Formula & Space group & Method & Result \\
\hline
orthorhombic hafnium tin telluride (HfSnTe3) & Pnma, no. 62 & r2SCAN+rVV10 & field gradient Vzz (Hf) -7.84 ×10²¹ V/m²; field gradient's asymmetry (Hf) 0.29; quadrupole coupling size (Hf) 639 MHz; highest NQR line (Hf) 136 MHz; field gradient Vzz (Sn) -7.75 ×10²¹ V/m²; field gradient's asymmetry (Sn) 0.63 \\
rhombohedral NaSScSe & R3m, no. 160 & PBEsol & static dielectric constant 13.8 \\